Computed values

We ran r²SCAN on Na5OsO4N (space group Cmcm, No. 63) and found that its volume is 13.6 Å³/atom.